When Ba3CaP2N6 in P-3m1 is calculated with DFT-r2SCAN, the unit-cell volume is 222.2 Å³ and the number of formula units Z is 1.

When MgAuBi in P4/nmm is calculated with DFT-PBEsol, the volume of the conventional unit cell (6 atoms) is 140.8 Å³.

When MgPd7Sb2As2 in I4/mmm is calculated with DFT-r2SCAN, the unit cell volume is 457.2 Å³ and the number of formula units Z is 2.

We ran r2SCAN+rVV10 on Au2TlSn2 in I4/mmm and found that its conventional cell volume is 255.4 Å³ and its number of atoms in the cell is 10.

When Rh2AlB2 in I4/mmm is calculated with MACE-MPA-0 (machine-learned potential), the unit cell volume is 109.7 Å³ and the number of formula units Z is 2.

When Li2Ba2PAs in P-6m2 is calculated with PET-OMat-S+D3(BJ) (machine-learned potential), the cell volume V is 153.4 Å³, the number of formula units Z is 1 and the volume per atom is 25.57 Å³.

We ran DFT-PBEsol on full-Heusler TiRu2Ge and found that its volume of the conventional unit cell is 217.4 Å³ and its number of atoms in the cell is 16.

When Rh5Sn in C2/m is calculated with DFT-r2SCAN, the unit cell volume is 175.8 Å³ and the number of atoms in the cell is 12.

When Ga2SeS in P21/m is calculated with HSE06+D3, the unit cell volume is 191.1 Å³, the number of formula units Z is 2 and the volume per atom is 23.89 Å³.

We ran DFT-HSE06 on Cd3Hg2S4Se in I-4m2 and found that its unit-cell volume is 528.5 Å³ and its number of atoms in the cell is 20.

When V7W3Si6 in P-62m is calculated with DFT-r2SCAN, the unit-cell volume (Z = 1) is 212.3 Å³ and the volume per atom is 13.27 Å³.

When RhNiZn2 in Fm-3m is calculated with DFT-r2SCAN, the volume of the conventional unit cell is 199.8 Å³, the number of atoms in the cell is 16 and the volume per atom is 12.49 Å³.